Zn3MgSe2Te2 [#8] / hybrid DFT (HSE06) / ⟨d⟩ from the Mg site to its 4 NNs 2.646 Å